{"compound": "Cd3Sn2TeI4Br4", "space_group": "P-3m1", "method": "G0W0@r2SCAN (with r2SCAN's spin-orbit coupling added)", "computed least direct gap by G0W0 with spin-orbit coupling [eV]": 1.28}